Simulation summary

Br10NaPu4 (space group I4/m) / r2SCAN+rVV10 / magnetic moment 1.53 μB/atom
CrGa2Ni9 (space group P4/mmm) / r2SCAN meta-GGA / magnetic moment 0.14 μB/atom